- cubic Cs2AgGdCl6 [Fm-3m]: r2SCAN with spin–orbit coupling orbital moments (spins along a, Gd) 0.014 μB